r2SCAN+U run on monoclinic Mn24ZrSi7O32F16 (Cm) finished: volume of the conventional unit cell = 1957 Å³, number of formula units Z = 2